Computed values

- MgO (100) grown on ZnSe (110): r²SCAN+rVV10 separation work 0.281 J/m², shortest nearest-neighbour distance across the interface 2.95 Å, interface dipole barrier -0.0435 eV
- NbIr3 (100) grown on Cu2ZnGeSe4 (001): r²SCAN+rVV10 (remark: this method failed a lab check: work of separation) separation work 2.52 J/m²
- CoF2 (100) grown on ZnSb2O6 (100): r²SCAN+rVV10 separation work 2.27 J/m², shortest nearest-neighbour distance across the interface 1.93 Å, interface dipole barrier -0.149 eV
- PtGe2 (010) grown on monoclinic MoO2 (10-1): r²SCAN+rVV10 separation work 1.23 J/m², shortest nearest-neighbour distance across the interface 1.82 Å, interfacial contact potential -0.00694 eV